Crystal & Space group & Theory & Remark & Result \\
\hline
Mg2GeO4 & I-42d, no. 122 & r²SCAN & - & conventional cell volume (28 atoms) 338.5 Å³ \\
Al3NbMo4 & P4/mmm & r²SCAN & - & conventional cell volume 125.9 Å³; number of formula units Z 1 \\
Ti2LiSb3 & P-4m2 & PBEsol & - & conventional cell volume 118.0 Å³; number of atoms in the cell 6 \\
TiLaAs2 & C2/m, no. 12 & r2SCAN+rVV10 & - & conventional cell volume (Z = 4) 367.4 Å³ \\
BaAuSn3 & I4mm & r²SCAN & - & conventional cell volume 286.0 Å³; number of atoms in the cell 10; volume per atom 28.60 Å³ \\
AsPTe3 & C2/m & PBE+D3(BJ) & - & conventional cell volume (Z = 4) 524.5 Å³ \\
AlRbF4 & P4/mmm, no. 123 & PET-MAD-S 1.6 (machine-learned potential) & - & conventional cell volume (6 atoms) 83.95 Å³ \\
Sn2Pd4CaBa & P-6m2, no. 187 & r²SCAN & - & conventional cell volume 188.5 Å³; number of atoms in the cell 8 \\
Pt2Mo & Immm, no. 71 & HISS & - & conventional cell volume 88.52 Å³; number of atoms in the cell 6; volume per atom 14.75 Å³ \\
BaLiN & P42/mmc, no. 131 & r2SCAN+rVV10 & - & conventional cell volume (Z = 2) 122.1 Å³ \\
Cs5HBr3F & Cm & optPBE-vdW & - & conventional cell volume (20 atoms) 821.6 Å³; volume per atom 41.08 Å³ \\
AlGa2Sb2As & C2221, no. 20 & PBEsol & - & conventional cell volume 637.7 Å³; number of formula units Z 4 \\
SnPt2Hf & Fm-3m, no. 225 & PBEsol & - & conventional cell volume (Z = 4) 283.4 Å³ \\
Hg4CdSeTe4 & Imm2, no. 44 & MACE-MPA-0 (machine-learned potential) & - & conventional cell volume 713.3 Å³; number of atoms in the cell 20; volume per atom 35.66 Å³ \\
matlockite-type BiOCl & - & HSE06 & - & conventional cell volume (6 atoms) 119.2 Å³; volume per atom 19.86 Å³ \\
TcMo3Nb3 & Pnma, no. 62 & r²SCAN & - & conventional cell volume 457.8 Å³; number of atoms in the cell 28 \\
cinnabar-type HgSe & - & PET-MAD-S 1.6 (machine-learned potential) & - & conventional cell volume (Z = 3) 167.8 Å³; volume per atom 27.97 Å³ \\
Mg2Ca4Te5S & C2/m, no. 12 & r²SCAN & - & conventional cell volume 697.1 Å³; number of formula units Z 2 \\
Cd2PbS3 & P1, no. 1 & PBE & doubtful: the cells may differ in a second way, such as a distortion that only some of them made, so their differences needn't come from the stated change & conventional cell volume 158.9 Å³; number of formula units Z 1 \\
BaSrMgSi2O7 & P21 & r²SCAN & - & conventional cell volume (24 atoms) 348.0 Å³ \\
LiThSb2 & I4/mmm & optB86b-vdW & - & conventional cell volume (16 atoms) 406.2 Å³ \\
SnGaZnAs3 & Imm2, no. 44 & LDA & - & conventional cell volume (Z = 2) 290.1 Å³ \\
CuSrF4 & I4/mcm, no. 140 & HSE06 & - & conventional cell volume 345.1 Å³; number of formula units Z 4; volume per atom 14.38 Å³ \\
HgPb2O2F2 & C2/m, no. 12 & rev-vdW-DF2 & - & conventional cell volume (Z = 2) 275.1 Å³ \\
rock-salt CrN & - & PBE & not the ground state & conventional cell volume 71.68 Å³; number of atoms in the cell 8 \\
Co3NbSi4 & R3, no. 146 & LDA & - & conventional cell volume (hexagonal axes) 286.9 Å³; number of formula units Z 3 \\
Ni3Pt2CoFe2 & Pmmm, no. 47 & MACE-MPA-0 (machine-learned potential) & - & conventional cell volume 100.6 Å³; number of atoms in the cell 8; volume per atom 12.58 Å³ \\
CuPtNi & I4mm, no. 107 & r²SCAN & - & conventional cell volume 75.42 Å³; number of formula units Z 2; volume per atom 12.57 Å³ \\
GaMn4C2As & P-6m2, no. 187 & r²SCAN & - & conventional cell volume 91.12 Å³; number of atoms in the cell 8 \\
C12H10Br2ZnN2O4 & P-1, no. 2 & r2SCAN+D3(BJ) & - & conventional cell volume 341.9 Å³; number of formula units Z 1 \\
NiPtCoCu & Pmmm, no. 47 & PET-OMat-S (machine-learned potential) & - & conventional cell volume (4 atoms) 49.68 Å³ \\
Sn2AuSr & Cmcm, no. 63 & r²SCAN & - & conventional cell volume 442.4 Å³; number of formula units Z 4 \\